Calculated properties

According to DFT (r2SCAN), FeIr3 in Cmmm has a total magnetic moment of 0.00 μB/formula unit.
At the r²SCAN+rVV10 level, K2MgBr4 in I4/mmm shows a total magnetic moment of 0.00 μB/formula unit.